Simulation summary

Crystal & Symmetry & Theory & Remark & Result \\
\hline
glassy Ga0.09Ge0.3Te0.31Se0.3 & - & r2SCAN+rVV10 & a learned potential made the glass & density (d) 5.000 g cm⁻³; E-modulus 24.482 GPa; mean coordination number ⟨r⟩ 2.858; mean bond length ⟨d⟩ 2.543 Å; formation energy E_f -0.148 eV atom⁻¹ \\
cubic lead telluride & Pm-3m & r2SCAN+rVV10 & - & bare intraband plasma frequency ħω_p 4.39 eV; lowest plasmon frequency 15.10 eV; αs (opaque sample) 47 %; visible light transmittance of a 10 nm film 10 %; mean imaginary part of the interband dielectric function from 800 to 2500 nm 7.5 \\
trigonal Ba-Sr-Ga compound Ba2SrGa2 & P-3m1 & r2SCAN meta-GGA & - & Sr quadrupolar coupling constant CQ (absolute value) 54.6 MHz; position of the highest-frequency peak in the strontium NQR spectrum 9.10 MHz \\
tetragonal Zr-Zn-Ga compound Zr4ZnGa & P4/mcc & r2SCAN meta-GGA & - & ρλ along the worst axis 20.9 ×10⁻¹⁶ Ω m² \\
orthorhombic Ba3SeS2 & Immm & r2SCAN+rVV10 & - & √⟨u²⟩ per Cartesian component for Ba at 0 K 0.040 Å; √⟨u²⟩ per Cartesian component for Se at 0 K 0.046 Å; √⟨u²⟩ per Cartesian component for S at 0 K 0.058 Å \\
monoclinic La3CBr5 & C2/c & r2SCAN+rVV10 & - & electron effective mass along b 1.2 mₑ; effective electron mass at 7° to the [101] direction 1.3 mₑ; effective electron mass at 6° to the [10−1] direction 2.3 mₑ \\
zinc-blende AgI(100) on top of tetragonal InGaSb2(001) [zincblende (100)], lattice match 4 & - & r2SCAN+rVV10 with HSE06 band edges & not checked against measurements & valence-band edge of AgI above that of InGaSb2 -0.84 eV; conduction-band edge of AgI above that of InGaSb2 1.32 eV \\
Pd3In7 & Im-3m & r2SCAN-L & - & density of states N(E) averaged over approximately EF ± 0.4 eV 0.238 states/eV per atom \\